HSE06 hybrid DFT run on BaAgScS3 [Pnma], La on Ba's site finished: (+1/0) level relative to the valence band maximum = 1.84 eV, donor ionization energy (+1/0) = 0.04 eV
r2SCAN meta-GGA run on Ag9In2Ga [P4/mmm] finished: Ag–Ag nearest-neighbor distance = 2.88 angstrom, distance between the nearest silver and gallium atoms = 2.88 angstrom, distance between the nearest silver and indium atoms = 2.92 angstrom
r2SCAN with spin–orbit coupling run on monoclinic ordered AgInSe1.5S0.5 [C2, no. 5] (remark: The undoped crystal's own electrons and holes change the coefficient by 10 μV/K or more up to 10¹⁸ per cm³ at 600 K and up to 10¹⁹ at 900 K, and the second set's often at heavier doping and lower temperature too. Those values, of which some even have their sign reversed, hang on the gap, and on giving electrons and holes the same relaxation time. r2SCAN usually makes a gap too narrow. HSE06 gives these bands a gap of 1.15 eV) finished: Seebeck coefficient S of the undoped material at 600 K = -404 μV/K, Seebeck coefficient S of the undoped material at 900 K = -281 μV/K
r2SCAN+U+rVV10 run on triclinic C10H22MnN4O16P4 [P-1, no. 2] finished: m(Mn) = 4.25 Bohr magnetons
r2SCAN with spin–orbit coupling run on hexagonal YCuPb [P63mc, no. 186] (remark: The undoped crystal's own electrons and holes change the coefficient by 10 μV/K or more up to 10²⁰ per cm³ at 300 K, up to 10²⁰ at 600 K and up to 10²¹ at 900 K, and the second set's often at heavier doping and lower temperature too. Those values, of which some even have their sign reversed, hang on the overlap, and on giving electrons and holes the same relaxation time. r2SCAN can close a real gap. HSE06 gives these bands no gap) finished: conductivity-to-relaxation-time ratio (undoped, a direction, 300 K) = 82 ×10¹⁸ per Ω m s, conductivity-to-relaxation-time ratio (undoped, a direction, 600 K) = 82 ×10¹⁸ per Ω m s, conductivity-to-relaxation-time ratio (undoped, a direction, 900 K) = 82 ×10¹⁸ per Ω m s, relaxation-time-normalized electrical conductivity of the undoped crystal parallel to the c axis at room temperature = 29 ×10¹⁸ per Ω m s, relaxation-time-normalized electrical conductivity of the undoped crystal parallel to the c axis at 600 K = 30 ×10¹⁸ per Ω m s, relaxation-time-normalized electrical conductivity of the undoped crystal parallel to the c axis at 900 K = 33 ×10¹⁸ per Ω m s
GW (G0W0@r2SCAN) run on monoclinic magnesium metastannate [C2/m, no. 12] finished: calculated E_g (direct) = 4.565 eV
r2SCAN meta-GGA run on tetragonal Sr2MgO2Cl2 [I4/mmm, no. 139] finished: average partial charge on strontium by Bader partitioning = 1.59 e, average partial charge on magnesium by Bader partitioning = 1.74 e, average partial charge on oxygen by Bader partitioning = -1.60 e, average partial charge on chlorine by Bader partitioning = -0.85 e
r2SCAN+rVV10 with HSE06 band edges run on stannite Cu2ZnSiTe4 [I-42m], Al on Si's site, in the growth that favours it most finished: energy of formation for net charge 0 with the electron chemical potential at the VBM = 0.43 eV, energy of formation for net charge -1 with the electron chemical potential at the VBM = 0.47 eV
HSE06 hybrid DFT run on triclinic C18H26CuN4O4S2 [P-1, no. 2] finished: largest unsigned sphere-projected magnetic moment among copper sites = 0.71 Bohr magnetons
HSE06 hybrid DFT run on cubic Pt7Ni [Fm-3m, no. 225], without spin polarization (remark: doubtful: it includes the strain energy of another functional's geometry) finished: total energy minus that of the run with ferromagnetic starting moments = 909.9 meV per Ni atom
vdW-DF3-opt2 run on hexagonal indium selenobromide [P63mc, no. 186] (remark: doubtful: the cell is unstable against strain in DFT) finished: stiffness matrix element C44 = 6.59 GPa, ν_H = 0.326
PET-MAD-S 1.6 (machine-learned potential) run on cubic Rb2PbZnF6 [Fm-3m, no. 225] finished: polycrystalline longitudinal sound velocity = 4.019 km s⁻¹, polycrystalline shear wave velocity = 1.958 km s⁻¹, Debye temperature derived from elastic moduli = 252.9 K